## P-4m2 InGaAs2(100) [zincblende (110)] on I-42d CdSnP2(110)
hybrid DFT (HSE06) results
remark: not checked against measurements
VBO (film relative to the substrate): 0.42 eV
CBO (film relative to the substrate): -0.19 eV

## InSe (0001) [P-6m2]/rhombohedral NaInSe₂ (01-12) heterojunction
r2SCAN+rVV10 with HSE06 band edges results
VBO (film relative to the substrate): 0.857 eV
CBO (film relative to the substrate): 0.177 eV

## monoclinic Al₂O₃ (100)/cubic TiCoSb (100) heterojunction
r2SCAN+rVV10 with HSE06 band edges results
VBO (film relative to the substrate): -3.45 eV
CBO (film relative to the substrate): 1.79 eV

## tetragonal CuInSe₂ (110)/cubic YPtSb (110) heterojunction
r2SCAN+rVV10 with HSE06 band edges results
VBO (film relative to the substrate): -0.959 eV
CBO (film relative to the substrate): -0.860 eV

## cubic CdSe (110)/monoclinic Lu₂SiO₅ (10-1) heterojunction
r2SCAN+rVV10 with HSE06 band edges results
VBO (film relative to the substrate): 1.97 eV
CBO (film relative to the substrate): -3.16 eV

## tetragonal ZnSiAs₂ (100)/monoclinic HfSe₃ (001) heterojunction
r2SCAN+rVV10 with HSE06 band edges results
VBO (film relative to the substrate): 0.38 eV
CBO (film relative to the substrate): 1.25 eV

## F-43m BeTe(110) on F-43m CdS(110)
r2SCAN+rVV10 with dielectric-dependent hybrid r2SCAN band edges results
VBO (film relative to the substrate): 1.39 eV

## trigonal CaI₂ (0001)/trigonal Nd₂O₃ (0001) heterojunction
r2SCAN+rVV10 with HSE06 band edges results
remark: 4f levels left out
VBO (film relative to the substrate): -0.31 eV
CBO (film relative to the substrate): -1.31 eV

## rhombohedral Al₄C₃ (0001)/hexagonal ZnO (0001)B heterojunction, coincidence cell 2
r2SCAN+rVV10 with HSE06 band edges results
VBO (film relative to the substrate): 1.45 eV
CBO (film relative to the substrate): 1.07 eV

## hexagonal WSe₂ (0001)/orthorhombic DyCl₃ (001) heterojunction, coincidence cell 3
r2SCAN+rVV10 with HSE06 band edges results
remark: 4f levels left out
VBO (film relative to the substrate): 3.57 eV
CBO (film relative to the substrate): 0.198 eV

## cubic SiGe (110)/tetragonal InGaP₂ (112) [zincblende (110)] heterojunction, coincidence cell 2
r2SCAN+rVV10 with HSE06 band edges results
remark: not checked against measurements
VBO (film relative to the substrate): 0.60 eV
CBO (film relative to the substrate): -0.17 eV

## tetragonal AlInP₂ (100) [zincblende (110)]/tetragonal AlGaAs₂ (100) [zincblende (110)] heterojunction
hybrid DFT (HSE06) results
remark: not checked against measurements
VBO (film relative to the substrate): -0.39 eV
CBO (film relative to the substrate): 0.03 eV

## Fm-3m RbF(100) on R-3m Ba3V2O8(01-12)
r2SCAN+rVV10 with HSE06 band edges results
VBO (film relative to the substrate): -1.25 eV
CBO (film relative to the substrate): 1.15 eV

## tetragonal Zr₃GeO₈ (001)/trigonal CaZn₂As₂ (0001) heterojunction
r2SCAN+rVV10 with HSE06 band edges results
VBO (film relative to the substrate): -4.95 eV
CBO (film relative to the substrate): -0.45 eV

## cubic Cs₂PtCl₆ (111)/orthorhombic Pb₃O₄ (110) heterojunction
r2SCAN+rVV10 with HSE06 band edges results
VBO (film relative to the substrate): -1.81 eV
CBO (film relative to the substrate): -0.398 eV

## tetragonal Cu₂ZnGeSe₄ (001)/orthorhombic InVO₄ (011) heterojunction
r2SCAN+rVV10 with HSE06 band edges results
VBO (film relative to the substrate): 3.43 eV
CBO (film relative to the substrate): -0.422 eV

## P42/mnm MnO2(100) on Fd-3m Ge(100)
r2SCAN+rVV10 with HSE06 band edges results
VBO (film relative to the substrate): -1.79 eV
CBO (film relative to the substrate): -0.69 eV

## cubic Li₂Te (110)/cubic Mg₂Sn (110) heterojunction, coincidence cell 3
r2SCAN+rVV10 with HSE06 band edges results
VBO (film relative to the substrate): -2.29 eV
CBO (film relative to the substrate): 0.587 eV

## cubic CdSe (110)/orthorhombic Gd₃GaO₆ (110) heterojunction
r2SCAN+rVV10 with HSE06 band edges results
remark: 4f levels left out
VBO (film relative to the substrate): 1.24 eV
CBO (film relative to the substrate): -2.70 eV

## cubic CaF₂ (110)/rhombohedral LaAlO₃ (10-14) heterojunction
r2SCAN+rVV10 with HSE06 band edges results
VBO (film relative to the substrate): -2.84 eV
CBO (film relative to the substrate): 1.40 eV

## P63mc ZnO(10-10) on I4/mmm Ca2ZnN2(110)
r2SCAN+rVV10 with HSE06 band edges results
VBO (film relative to the substrate): -0.820 eV
CBO (film relative to the substrate): 0.103 eV

## monoclinic La₂SiO₅ (010)/cubic ScPtSb (110) heterojunction
r2SCAN+rVV10 with HSE06 band edges results
VBO (film relative to the substrate): -4.51 eV
CBO (film relative to the substrate): 0.954 eV

## tetragonal HgCdTe₂ (001) [zincblende (100)]/monoclinic Al₂O₃ (100) heterojunction
r2SCAN+rVV10 with HSE06 band edges results
VBO (film relative to the substrate): 3.22 eV
CBO (film relative to the substrate): -2.98 eV

## rhombohedral AlF₃ (0001)/hexagonal WSe₂ (0001) heterojunction, coincidence cell 2
r2SCAN+rVV10 with HSE06 band edges results
VBO (film relative to the substrate): -8.35 eV
CBO (film relative to the substrate): 0.983 eV

## orthorhombic Rh₂O₃ (010)/monoclinic Ca₃V₂O₈ (100) heterojunction
r2SCAN+rVV10 with HSE06 band edges results
VBO (film relative to the substrate): 1.29 eV
CBO (film relative to the substrate): -1.15 eV

## cubic K₂SnCl₆ (100)/tetragonal Ba₄As₂O (001) heterojunction
r2SCAN+rVV10 with HSE06 band edges results
VBO (film relative to the substrate): -3.89 eV
CBO (film relative to the substrate): -1.33 eV

## tetragonal HfO₂ (101)/trigonal Hf₂N₂S (0001) heterojunction
r2SCAN+rVV10 with HSE06 band edges results
VBO (film relative to the substrate): -2.15 eV
CBO (film relative to the substrate): 2.41 eV

## cubic NaF (100)/cubic CaF₂ (110) heterojunction, coincidence cell 2
r2SCAN+rVV10 with HSE06 band edges results
VBO (film relative to the substrate): 0.203 eV
CBO (film relative to the substrate): -0.453 eV

## cubic Li₂S (110)/HfO₂ (110) [Pca2₁] heterojunction
r2SCAN+rVV10 with HSE06 band edges results
VBO (film relative to the substrate): 1.25 eV
CBO (film relative to the substrate): -0.47 eV

## F-43m ZnS(110) on R-3m NaHoS2(0001), fit 4
r2SCAN+rVV10 with HSE06 band edges results
remark: 4f levels left out
VBO (film relative to the substrate): -2.55 eV
CBO (film relative to the substrate): -2.25 eV

## orthorhombic Ca₃AsN (100)/tetragonal BaTiO₃ (110) heterojunction
r2SCAN+rVV10 with HSE06 band edges results
VBO (film relative to the substrate): 3.06 eV
CBO (film relative to the substrate): 1.40 eV

## hexagonal BeO (11-20)/cubic GaN (110) heterojunction
r2SCAN+rVV10 with HSE06 band edges results
VBO (film relative to the substrate): -1.67 eV
CBO (film relative to the substrate): 4.92 eV